First-principles data

Within DFT-LDA, CaCu2O2 in I41/amd is found to have a unit cell volume (Z = 4) of 243.5 Å³ and a volume per atom of 12.18 Å³. ZnBi2O6 in Pmn2_1 was studied in MACE-MPA-0 (machine-learned potential), where its unit cell volume equals 254.2 Å³, its number of atoms in the cell equals 18 and its volume per atom equals 14.12 Å³. Within BLYP+D3, ordered CuIn0.5Al0.5S2 in I-4 is found to have a unit cell volume (16 atoms) of 325.4 Å³. Ba3Ti2O7 in Fmm2 was studied in GGA-PBEsol, where its unit cell volume equals 672.7 Å³ and its number of atoms in the cell equals 48. MgPd3TlSb in P3m1 was studied in r2SCAN+rVV10, where its unit cell volume (Z = 1) equals 105.8 Å³. Within r²SCAN, AuGaSeTe in I212121 is found to have a unit cell volume (Z = 4) of 437.2 Å³. Within SevenNet-l3i5 (machine-learned potential), Zr4Ni4LiAg in P4/m is found to have a unit cell volume of 166.5 Å³ and a number of atoms in the cell of 10. Hf2NbMo3 in R-3m was studied in r2SCAN+rVV10, where its unit cell volume (hexagonal axes, Z = 3) equals 327.9 Å³. Within DFT-LDA, Cd2SeS in P-4m2 is found to have a unit cell volume of 103.7 Å³ and a number of formula units Z of 1. Zn3MoO6 in R3 was studied in GGA-PBEsol, where its unit cell volume (hexagonal axes) equals 321.0 Å³, its number of formula units Z equals 3 and its volume per atom equals 10.70 Å³. Within MACE-MPA-0 (machine-learned potential), TiSi2O6 in C2 is found to have a unit cell volume of 274.0 Å³ and a number of formula units Z of 2. Within GGA-PBEsol, Y3SnN in Pm-3m (remark: doubtful: two programs disagree under PBEsol) is found to have a unit cell volume (Z = 1) of 106.5 Å³ and a volume per atom of 21.31 Å³. La2GdAl3Te6 in P1 was studied in r²SCAN, where its unit cell volume equals 347.3 Å³ and its number of formula units Z equals 1. Within optB88-vdW, BaSrRhGe in R3m is found to have a unit cell volume (hexagonal axes, Z = 3) of 411.8 Å³ and a volume per atom of 34.32 Å³. Cu2Se in P43212 was studied in r2SCAN+rVV10, where its unit cell volume (12 atoms) equals 184.2 Å³. Ba2SrCaBi2Br2 in R3m was studied in PET-MAD-S 1.6 (machine-learned potential), where its unit cell volume (hexagonal axes) equals 986.7 Å³ and its number of formula units Z equals 3.